Simulation summary

According to r2SCAN+rVV10, amorphous C78H22 (2.063 g/cc) (remark: a learned potential made the glass) has a cell pressure of 1.8 GPa.